Simulation summary

formula  space group  method  remark  result
intermetallic Sc5Ir4Ag  P4/mmm  DFT (r2SCAN)  metallic, and in good metals electrons carry most of the heat  Pugh's ratio B/G 2.07; longitudinal acoustic velocity 4.75 km s⁻¹; S-wave velocity V_S 2.58 km s⁻¹; mean sound velocity v_m 2.88 km s⁻¹; Debye temperature 331 K; minimum lattice thermal conductivity κ_min 0.83 W/m·K
Ba2ScAs2 (barium scandium arsenide)  Ibam  DFT (r2SCAN)  -  bulk elastic modulus 40 GPa